DFT results

Calculations on the scandium iridium indium arsenide ScIr4InAs in P4/mmm, No. 123 with r2SCAN yield a total magnetic moment of 0.00 μB/formula unit.